Computed values

* CaCo₅O₁₀ (C2/c), temperature: 300: Boltzmann equation in r2SCAN+U (remark: without scattering by spins) Tr(κph)/3 at 300 K from the phonon Boltzmann equation at the r2SCAN+U level 24.61 W/mK, r2SCAN+U phonon thermal conductivity at 300 K in the direction of poorest heat conduction 2.12 W/mK, maximum-to-minimum directional phonon thermal conductivity ratio at 300 K from r²SCAN+U 19.4